Computed values

Compound  Space group  Functional  Convex hull distance ΔE_hull [meV atom⁻¹]  Crystal binding energy relative to isolated atoms [eV atom⁻¹]  Density [g/cm³]  Formation energy E_f calculated with spin–orbit coupling (SOC) [eV atom⁻¹]
C14H14B2N2O12Pt  P-1  r2SCAN+rVV10  230  5.19  2.42  -0.679